Calculated properties

oxygen [Cmme] by BEEF-vdW => unit cell volume 106.8 Å³, number of atoms in the cell 8
Mo3Ti [Cmcm] by r2SCAN => unit cell volume 249.2 Å³, number of atoms in the cell 16
Mn2CoO6 [P42/mnm] by r2SCAN => unit cell volume (Z = 2) 160.9 Å³, volume per atom 8.940 Å³
AlNi2La2 [Immm] by SevenNet-l3i5 (machine-learned potential) => unit cell volume (10 atoms) 210.7 Å³, volume per atom 21.07 Å³
ZrTi4N4 [I4/m] by HSEsol => unit cell volume (Z = 2) 191.9 Å³
Sc2TiN3 [Immm] by r2SCAN => unit cell volume (Z = 2) 127.6 Å³, volume per atom 10.63 Å³
Zn2Ag4La3As6 [P31m] by r2SCAN => unit cell volume 343.4 Å³, number of atoms in the cell 15
ScYN2 [R-3m] by PET-MAD-S 1.6 (machine-learned potential) => unit cell volume (hexagonal axes) 155.9 Å³, number of atoms in the cell 12
SnHfSiGeO8 [Imm2] by PBE => unit cell volume 259.1 Å³, number of formula units Z 2
GaGeSbTe4 [I-4m2] by LDA => unit cell volume 391.2 Å³, number of formula units Z 2, volume per atom 27.94 Å³
GaTlSSe [P3m1] by r2SCAN+D3(BJ) => unit cell volume (4 atoms) 102.7 Å³
P2OSI6 [P1] by optB86b-vdW => unit cell volume 378.2 Å³, number of atoms in the cell 10